Si4As2O11 (Cm, monoclinic) / r2SCAN+rVV10 / cell volume V (Z = 2): 528.7 Å³
diaspore (AlO(OH)) (Pnma) / r2SCAN / unit cell volume (Z = 4): 117.8 Å³
B3 aluminum arsenide / PBEsol / unit cell volume: 183.2 Å³ / number of formula units Z: 4
lutetium monogermanide (LuGe) (Cmcm, orthorhombic) / HISS / conventional cell volume: 168.5 Å³ / number of atoms in the cell: 8
GeSb2Se4 (I-4m2, tetragonal) / PW91 / cell volume (14 atoms): 381.6 Å³ / volume per atom: 27.26 Å³
HfTaVC2 (C2) / PBEsol (remark: doubtful: it relaxed to a cell whose proportions differ from the given one's by over 8%) / volume of the unit cell: 127.8 Å³ / number of formula units Z: 2 / volume per atom: 12.78 Å³
Al6P5As (P3m1, trigonal) / PBEsol / unit cell volume: 250.3 Å³ / number of formula units Z: 1
Pb2As2S5 (P2_1, monoclinic) / r2SCAN+rVV10 / unit cell volume: 1711 Å³ / number of formula units Z: 8
GeSnO3 (Amm2, orthorhombic) / PBE / conventional cell volume (10 atoms): 139.0 Å³
Li5AuBi2 (I-42d, tetragonal) / r2SCAN+rVV10 / unit-cell volume (32 atoms): 595.2 Å³
thorium monosilicide (ThSi) (Pnma, orthorhombic) / rev-vdW-DF2 / unit cell volume (8 atoms): 192.7 Å³
CeHg3Cd2Zn (Fmm2, orthorhombic) / PBE / unit cell volume: 655.2 Å³ / number of formula units Z: 4